AlGe5Bi2 [R-3m]
functional: r2SCAN+rVV10
enthalpy of formation: 0.12 eV per atom

Np3PaRb2O12 [P1, No. 1]
functional: r2SCAN
energy above the hull (EAH): 53 meV/atom
E_coh: 6.16 eV per atom
theoretical density: 6.09 g/cm^3
SOC-corrected formation energy: -3.143 eV per atom

NbPdZn [Cmcm]
functional: r2SCAN
V/N: 15.3 Å^3/atom

CdHg2Se2S [Cmc2_1, No. 36]
functional: r2SCAN + SOC
remark: The undoped crystal's own electrons and holes change the coefficient by 10 μV/K or more up to 10¹⁹ per cm³ at 300 K, up to 10¹⁹ at 600 K and up to 10²⁰ at 900 K, and the second set's often at heavier doping and lower temperature too. Those values, of which some even have their sign reversed, hang on the gap, and on giving electrons and holes the same relaxation time. r2SCAN usually makes a gap too narrow. HSE06 gives these bands a gap of 0.54 eV
intrinsic c-axis thermopower at 300 K: -141 μV K⁻¹
intrinsic c-axis thermopower at 600 K: -113 μV K⁻¹
intrinsic c-axis thermopower at 900 K: -100 μV K⁻¹